Calculated properties

Ta-site Sc in TaFeCo₄ in F4̄3m (1 out of 4) was studied in PBEsol+DMFT, where its largest long-lived d-shell local moment in the paramagnetic state equals 2.521 μB and its maximum instantaneous local moment of a d shell equals 2.749 μB.
Within PBEsol+DMFT, NbMn₄Cd in F4̄3m (in the unit cell of NbMn₄In) is found to have a largest long-lived d-shell local moment in the paramagnetic state of 3.084 μB and a maximum instantaneous local moment of a d shell of 3.389 μB.
Within PBEsol+DMFT, delta-NbN (in the unit cell of HfN) is found to have a largest long-lived d-shell local moment in the paramagnetic state of 0.118 μB, a maximum instantaneous local moment of a d shell of 1.604 μB and a mass enhancement factor of 1.134.
L10 FeAu was studied in PBEsol+DMFT, where its largest long-lived d-shell local moment in the paramagnetic state equals 2.710 μB and its maximum instantaneous local moment of a d shell equals 2.835 μB.
Within PBEsol+DMFT, Co2C in Pbcn (on the lattice of Co2N) is found to have a largest long-lived d-shell local moment in the paramagnetic state of 0.238 μB, a maximum instantaneous local moment of a d shell of 1.451 μB and a mass enhancement factor of 1.587.
Within PBEsol+DMFT, MoTeS₄ in P2/m is found to have a largest long-lived d-shell local moment in the paramagnetic state of 1.713 μB and a maximum instantaneous local moment of a d shell of 2.336 μB.
KRhSe₂ in R3m (-1.5% (0001) biaxial strain) was studied in PBEsol+DMFT, where its largest long-lived d-shell local moment in the paramagnetic state equals 0.000 μB and its maximum instantaneous local moment of a d shell equals 1.162 μB.
Within PBEsol+DMFT, PdPtSe₂ in Pmmm is found to have a largest long-lived d-shell local moment in the paramagnetic state of 0.021 μB, a maximum instantaneous local moment of a d shell of 0.796 μB and a mass enhancement factor of 1.015.
A15 V₃As was studied in PBEsol+DMFT, where its largest long-lived d-shell local moment in the paramagnetic state equals 0.139 μB, its maximum instantaneous local moment of a d shell equals 1.857 μB and its mass enhancement factor equals 1.262.
Ca₂MnO₃ in Immm (+1.2% axial strain in the [010] direction) was studied in PBEsol+DMFT, where its largest long-lived d-shell local moment in the paramagnetic state equals 4.863 μB and its maximum instantaneous local moment of a d shell equals 4.877 μB.
Within PBEsol+DMFT, MnCo₂Sn in Fm3̄m (-1.5% (001) biaxial strain) is found to have a largest long-lived d-shell local moment in the paramagnetic state of 3.522 μB and a maximum instantaneous local moment of a d shell of 3.678 μB.
Within PBEsol+DMFT, C₆H₆Cl₆FeO₉Ru₂ in P1̄ is found to have a largest long-lived d-shell local moment in the paramagnetic state of 3.868 μB and a maximum instantaneous local moment of a d shell of 3.886 μB.